{"compound": "LaIn0.5Lu0.5O3/Ba0.5Pb0.5ZrO3 on LaSc0.75Lu0.25O3(001)", "method": "a dielectric-dependent hybrid+SOC", "hole barrier from the first layer into the second layer [eV]": -0.234, "calculated energy gap of the first layer [eV]": 5.92, "calculated energy gap of the second layer [eV]": 4.18}
{"compound": "In0.0625Al0.6875Ga0.25Sb–Cd0.375Mg0.625Se0.625Te0.375 heterointerface, coherently strained to (110)-oriented InAs", "method": "HSE06+SOC", "hole barrier from the first layer into the second layer [eV]": 1.429, "calculated energy gap of the first layer [eV]": 1.206, "calculated energy gap of the second layer [eV]": 2.171}
{"compound": "InxAl1−xN (x = 0.25)–AlxGa1−xN (x = 0.625) heterointerface, coherently strained to (10−10)-oriented GaN", "method": "HSE06+SOC", "remark": "this method failed a lab check: barrier for holes", "hole barrier from the first layer into the second layer [eV]": 0.145}
{"compound": "LaAlxY1−xO3 (x = 0.75)–PbSnO3 heterointerface, coherently strained to (001)-oriented NdScO3", "method": "a dielectric-dependent hybrid+SOC", "hole barrier from the first layer into the second layer [eV]": -0.569, "calculated energy gap of the first layer [eV]": 6.335, "calculated energy gap of the second layer [eV]": 3.064}
{"compound": "ZnO–Mg0.125Cd0.125Zn0.75O heterointerface, coherently strained to (0001)-oriented ZnO", "method": "HSE06+SOC", "remark": "this method failed a lab check: barrier for holes", "hole barrier from the first layer into the second layer [eV]": 0.0822}
{"compound": "ZnS1−xTex (x = 0.8125)–InP heterointerface, coherently strained to (110)-oriented InP", "method": "HSE06+SOC", "hole barrier from the first layer into the second layer [eV]": 0.296, "calculated energy gap of the first layer [eV]": 1.88, "calculated energy gap of the second layer [eV]": 1.38}
{"compound": "BiAl0.75Sc0.25O3/LaAlO3 on Sr0.5Pb0.5Ti0.75Ge0.25O3(001)", "method": "a dielectric-dependent hybrid+SOC", "hole barrier from the first layer into the second layer [eV]": 0.912, "calculated energy gap of the first layer [eV]": 2.91, "calculated energy gap of the second layer [eV]": 5.36}
{"compound": "ZnO–Mg0.1875Cd0.1875Zn0.625O heterointerface, coherently strained to (10−10)-oriented ZnO", "method": "HSE06+SOC", "remark": "this method failed a lab check: barrier for holes", "hole barrier from the first layer into the second layer [eV]": 0.153}